{"formula": "La-Fe-Ir-Pb compound La2FeIr4Pb3", "sg": "P-4m2", "xc": "GGA-PBEsol", "volume of the unit cell [Å³]": 214.9, "number of formula units Z": 1}
{"formula": "Al2Li2SSe3", "sg": "C2", "xc": "r²SCAN", "volume of the unit cell [Å³]": 356.8, "number of formula units Z": 2, "volume per atom [Å³]": 22.30}
{"formula": "Cu2O3 (copper oxide)", "sg": "Fdd2", "xc": "PET-OMAD-S (machine-learned potential)", "volume of the unit cell [Å³]": 389.4, "number of atoms in the cell": 40, "volume per atom [Å³]": 9.736}
{"formula": "Bi2La3PSbY", "sg": "Pm", "xc": "GGA-PBEsol", "volume of the unit cell (Z = 1) [Å³]": 250.3, "volume per atom [Å³]": 31.28}
{"formula": "LiCo2Si (lithium cobalt silicide)", "sg": "Fm-3m", "xc": "HSE", "volume of the unit cell [Å³]": 155.9, "number of atoms in the cell": 16}
{"formula": "H2O3PRbS", "sg": "Cm", "xc": "MACE-MPA-0 (machine-learned potential)", "volume of the unit cell [Å³]": 259.5, "number of formula units Z": 2}
{"formula": "K6AuCuO2 (potassium gold copper oxide)", "sg": "P-6m2", "xc": "MACE-MPA-0 (machine-learned potential)", "volume of the unit cell [Å³]": 326.1, "number of formula units Z": 1}
{"formula": "Y2HfO3 (yttrium hafnium oxide)", "sg": "I4/mmm", "xc": "r²SCAN", "volume of the unit cell (Z = 2) [Å³]": 160.2}
{"formula": "Ti3C2N", "sg": "Immm", "xc": "r²SCAN", "volume of the unit cell (Z = 2) [Å³]": 118.8}
{"formula": "CuP3Si4", "sg": "Amm2", "xc": "r²SCAN", "volume of the unit cell (16 atoms) [Å³]": 294.6, "volume per atom [Å³]": 18.41}
{"formula": "rutile IrO2", "xc": "SevenNet-l3i5 (machine-learned potential)", "volume of the unit cell (Z = 2) [Å³]": 65.89, "volume per atom [Å³]": 10.98}
{"formula": "Mg3Rh2Hg", "sg": "P4/mmm", "xc": "r²SCAN", "volume of the unit cell (6 atoms) [Å³]": 97.80, "volume per atom [Å³]": 16.30}
{"formula": "Ag8In8SbTe7S7At", "sg": "P1", "xc": "HSEsol", "volume of the unit cell [Å³]": 924.8, "number of formula units Z": 1, "volume per atom [Å³]": 28.90}
{"formula": "KPuGeO5", "sg": "C2/c", "xc": "r²SCAN", "volume of the unit cell (Z = 4) [Å³]": 496.6, "volume per atom [Å³]": 15.52}
{"formula": "IrCuZnGa", "sg": "I-4m2", "xc": "r²SCAN", "volume of the unit cell [Å³]": 106.7, "number of formula units Z": 2, "volume per atom [Å³]": 13.33}
{"formula": "AgAuBaSe4Si", "sg": "C2", "xc": "PET-OMat-S (machine-learned potential)", "volume of the unit cell (Z = 2) [Å³]": 447.6, "volume per atom [Å³]": 27.97}
{"formula": "ZrTi3O8 (zirconium titanium oxide)", "sg": "Pm", "xc": "LDA", "volume of the unit cell [Å³]": 205.6, "number of formula units Z": 1}
{"formula": "Cu4N6Se5Zr6", "sg": "R-3m", "xc": "r²SCAN", "volume of the unit cell (hexagonal axes) [Å³]": 970.2, "number of atoms in the cell": 63}
{"formula": "tiemannite (HgSe)", "xc": "BLYP", "volume of the unit cell (Z = 4) [Å³]": 264.2}
{"formula": "Cl3H4NNi", "sg": "P63", "xc": "r²SCAN", "volume of the unit cell (18 atoms) [Å³]": 249.5}
{"formula": "MgMnTa2Se6 (magnesium manganese tantalum selenide)", "sg": "P1", "xc": "r2SCAN+rVV10", "volume of the unit cell (Z = 6) [Å³]": 1312}
{"formula": "As4MgTeY4", "sg": "I4/mmm", "xc": "r²SCAN", "volume of the unit cell [Å³]": 501.8, "number of formula units Z": 2, "volume per atom [Å³]": 25.09}
{"formula": "AgAlSnSe4 (silver aluminum tin selenide)", "sg": "I-4", "xc": "PET-OMat-S+D3(BJ) (machine-learned potential)", "volume of the unit cell (Z = 2) [Å³]": 369.2}
{"formula": "Zr-Ru-Al compound ZrRuAl", "sg": "Cmcm", "xc": "r2SCAN+SOC", "volume of the unit cell (12 atoms) [Å³]": 205.7}
{"formula": "Ni-In-Sn compound Ni6In5Sn", "sg": "R32", "xc": "SevenNet-l3i5 (machine-learned potential)", "volume of the unit cell (hexagonal axes, 36 atoms) [Å³]": 638.9}
{"formula": "Bi2STe2", "sg": "C2/m", "xc": "rev-vdW-DF2", "volume of the unit cell [Å³]": 316.8, "number of atoms in the cell": 10}
{"formula": "FeIr3Zn2", "sg": "Cmmm", "xc": "GGA-PBEsol", "volume of the unit cell (24 atoms) [Å³]": 318.3}
{"formula": "TiZr", "sg": "Pmmn", "xc": "GGA-PBEsol", "volume of the unit cell [Å³]": 78.64, "number of atoms in the cell": 4}
{"formula": "W-Nb-Al compound W2NbAl5", "sg": "I4/mmm", "xc": "r²SCAN", "volume of the unit cell [Å³]": 247.8, "number of atoms in the cell": 16}
{"formula": "rhombohedral Bi2Se3", "xc": "r2SCAN+rVV10", "volume of the unit cell (hexagonal axes, Z = 3) [Å³]": 437.6}
{"formula": "Ni2Mo3O8 (nickel molybdenum oxide)", "sg": "P63mc", "xc": "LDA", "volume of the unit cell [Å³]": 265.5, "number of atoms in the cell": 26, "volume per atom [Å³]": 10.21}
{"formula": "KVO3 (potassium vanadium oxide)", "sg": "Pma2", "xc": "r²SCAN", "volume of the unit cell (10 atoms) [Å³]": 163.5}